Computed values

Within mTASK, tetragonal Mg$_2$PbGeAs$_4$ (I$\bar{4}$, no. 82) (remark: doubtful) is found to have a conduction-band effective mass of 0.28 m_e.

Within r²SCAN+rVV10, AgCd3Cl8 (C2/m) is found to have a net spin moment of 0.00 μB per atom.

rhombohedral BaMgO$_2$(11$\bar{2}$3) (R$\bar{3}$m, no. 166) was studied in r²SCAN, where its surface IP equals 2.87 eV.

Within PET-MAD-S 1.6 (machine-learned potential), monoclinic KLa$_2$NbO$_6$ (C2/m, no. 12) (biaxially strained by -2% in the (001) plane) is found to have a minimum optical phonon frequency ω$_{min}$ at the Γ point (imaginary modes negative) of 96.97 1/cm.